Compound; Space group; Functional; Remark; Result
SrAl2P2; P63/mmc; r2SCAN; -; unit cell volume (10 atoms) 227.7 Å³
In5AlP4As2; P3m1; r2SCAN50; -; "cell volume 298.9 Å³; number of formula units Z 1"
SrRu2Te5; Pca21; r2SCAN; -; "unit cell volume 865.0 Å³; number of atoms in the cell 32; volume per atom 27.03 Å³"
graphite (C); P63/mmc; RPBE; it relaxed far from the starting structure; "volume of the conventional unit cell (4 atoms) 52.08 Å³; volume per atom 13.02 Å³"